{"compound": "triclinic Au1 O4 Se1", "space_group": "P-1", "system": "300 K", "method": "r²SCAN+rVV10", "frequency below which heat is carried (50%) [cm-1]": 37}
{"compound": "monoclinic Fe2 O12 Se4 Sr1", "space_group": "P2/m", "system": "300 K", "method": "r²SCAN+U", "frequency below which heat is carried (50%) [cm-1]": 48, "frequency below which heat is carried (90%) [cm-1]": 163}
{"compound": "orthorhombic K2 O3 Pb1", "space_group": "Pnma", "system": "300 K", "method": "r2SCAN", "frequency below which heat is carried (50%) [cm-1]": 46, "frequency below which heat is carried (90%) [cm-1]": 346}
{"compound": "orthorhombic Mg1 O5 Se2", "space_group": "Pbcn", "system": "600 K", "method": "r2SCAN", "frequency below which heat is carried (50%) [cm-1]": 52, "frequency below which heat is carried (90%) [cm-1]": 244}
{"compound": "melilite-type Y2Be2SiO7", "system": "600 K", "method": "r2SCAN", "frequency below which heat is carried (50%) [cm-1]": 74, "frequency below which heat is carried (90%) [cm-1]": 326}
{"compound": "orthorhombic Ge1 O1 S2 Sr1", "space_group": "P2_12_12_1", "system": "300 K", "method": "r2SCAN", "frequency below which heat is carried (50%) [cm-1]": 37, "frequency below which heat is carried (90%) [cm-1]": 258}
{"compound": "cubic B12 H12 K2", "space_group": "Fm-3", "system": "600 K", "method": "r2SCAN", "frequency below which heat is carried (90%) [cm-1]": 97}
{"compound": "trigonal Ba1 Fe1 O6 Rh1", "space_group": "P312", "system": "600 K", "method": "r²SCAN+U", "frequency below which heat is carried (50%) [cm-1]": 65, "frequency below which heat is carried (90%) [cm-1]": 268}
{"compound": "ZrAsO4", "space_group": "Cm", "system": "at 600 K", "method": "r2SCAN", "frequency below which heat is carried (50%) [cm-1]": 60, "frequency below which heat is carried (90%) [cm-1]": 231}
{"compound": "tetragonal Bi1 Ga1 Ni2 Ti2", "space_group": "I-42d", "system": "600 K", "method": "r2SCAN", "frequency below which heat is carried (50%) [cm-1]": 54, "frequency below which heat is carried (90%) [cm-1]": 102}
{"compound": "monoclinic B2 Ca2 Mg1 O6", "space_group": "C2/m", "system": "600 K", "method": "r2SCAN", "frequency below which heat is carried (50%) [cm-1]": 109, "frequency below which heat is carried (90%) [cm-1]": 404}
{"compound": "AsP3", "space_group": "Cm", "system": "at 600 K", "method": "r²SCAN+rVV10", "frequency below which heat is carried (50%) [cm-1]": 80, "frequency below which heat is carried (90%) [cm-1]": 157}
{"compound": "orthorhombic O3 Si1 Sr1", "space_group": "Pna2_1", "system": "300 K", "method": "r2SCAN", "frequency below which heat is carried (50%) [cm-1]": 50, "frequency below which heat is carried (90%) [cm-1]": 182}
{"compound": "Ba2PCl", "space_group": "R-3m", "system": "at 300 K", "method": "r²SCAN+rVV10", "frequency below which heat is carried (50%) [cm-1]": 53, "frequency below which heat is carried (90%) [cm-1]": 94}
{"compound": "orthorhombic Ba2 Mn2 O5", "space_group": "Pbam", "system": "300 K", "method": "r²SCAN+U", "frequency below which heat is carried (50%) [cm-1]": 63, "frequency below which heat is carried (90%) [cm-1]": 230}
{"compound": "HfSnO4", "space_group": "I41md", "system": "at 600 K", "method": "r2SCAN", "frequency below which heat is carried (50%) [cm-1]": 72, "frequency below which heat is carried (90%) [cm-1]": 230}
{"compound": "LiMoO2", "space_group": "R-3m", "system": "at 300 K", "method": "r²SCAN+U", "frequency below which heat is carried (50%) [cm-1]": 114, "frequency below which heat is carried (90%) [cm-1]": 403}
{"compound": "orthorhombic Ga1 Mn1 Sr2 Te5", "space_group": "Cmc2_1", "system": "300 K", "method": "r²SCAN+rVV10", "frequency below which heat is carried (50%) [cm-1]": 36, "frequency below which heat is carried (90%) [cm-1]": 84}
{"compound": "monoclinic Ca2 Ho1 O6 Ta1", "space_group": "P2_1/c", "system": "300 K", "method": "r2SCAN", "frequency below which heat is carried (50%) [cm-1]": 56, "frequency below which heat is carried (90%) [cm-1]": 234}
{"compound": "YbBO3", "space_group": "R-3c", "system": "at 600 K", "method": "r2SCAN", "frequency below which heat is carried (50%) [cm-1]": 59, "frequency below which heat is carried (90%) [cm-1]": 168}
{"compound": "rhombohedral Ru3 Sn2 Ta2", "space_group": "R3m", "system": "300 K", "method": "r2SCAN", "frequency below which heat is carried (50%) [cm-1]": 66, "frequency below which heat is carried (90%) [cm-1]": 149}
{"compound": "orthorhombic N1 S3 Y3", "space_group": "Pnma", "system": "600 K", "method": "r2SCAN", "frequency below which heat is carried (50%) [cm-1]": 58, "frequency below which heat is carried (90%) [cm-1]": 213}
{"compound": "monoclinic Al1 Te1", "space_group": "C2/m", "system": "300 K", "method": "r²SCAN+rVV10", "frequency below which heat is carried (50%) [cm-1]": 40, "frequency below which heat is carried (90%) [cm-1]": 84}
{"compound": "trigonal ordered Ba0.5Sr0.5ZnOTe", "space_group": "P3m1", "system": "300 K", "method": "r2SCAN", "frequency below which heat is carried (50%) [cm-1]": 48, "frequency below which heat is carried (90%) [cm-1]": 103}
{"compound": "cubic ordered ZnSe0.875S0.125", "space_group": "F-43m", "system": "600 K", "method": "r2SCAN", "frequency below which heat is carried (50%) [cm-1]": 38, "frequency below which heat is carried (90%) [cm-1]": 91}
{"compound": "Sr2ZnUO6", "space_group": "P21/c", "system": "at 300 K", "method": "r2SCAN", "frequency below which heat is carried (50%) [cm-1]": 59, "frequency below which heat is carried (90%) [cm-1]": 481}
{"compound": "hexagonal Ba1 Ga4 O7", "space_group": "P6_3/m", "system": "600 K", "method": "r2SCAN", "frequency below which heat is carried (50%) [cm-1]": 55, "frequency below which heat is carried (90%) [cm-1]": 234}
{"compound": "CoNiSi4", "space_group": "P4/mmm", "system": "at 600 K", "method": "r2SCAN", "frequency below which heat is carried (50%) [cm-1]": 149, "frequency below which heat is carried (90%) [cm-1]": 308}
{"compound": "rhombohedral Bi1 In2 O6 Sc1", "space_group": "R3", "system": "300 K", "method": "r2SCAN", "frequency below which heat is carried (50%) [cm-1]": 41, "frequency below which heat is carried (90%) [cm-1]": 144}
{"compound": "LiHoP4O12", "space_group": "C2/c", "system": "at 300 K", "method": "r2SCAN", "frequency below which heat is carried (50%) [cm-1]": 53, "frequency below which heat is carried (90%) [cm-1]": 192}
{"compound": "C15 NbCo2", "space_group": "Fd-3m", "system": "600 K", "method": "r2SCAN", "frequency below which heat is carried (50%) [cm-1]": 119, "frequency below which heat is carried (90%) [cm-1]": 220}
{"compound": "rhombohedral Gd1 O2 Rb1", "space_group": "R-3m", "system": "600 K", "method": "r2SCAN", "frequency below which heat is carried (50%) [cm-1]": 80, "frequency below which heat is carried (90%) [cm-1]": 169}